Simulation summary

## tetragonal InGaN2 in I-42d
r2SCAN results
remark: signs depend on the cell's orientation
r41^el: 0.08 pm/V
r63^el: 0.08 pm/V

## CuMg2GaS4 in I-42m
r2SCAN results
remark: signs depend on the cell's orientation
r63^el: -0.30 pm/V
r41^el: -0.32 pm/V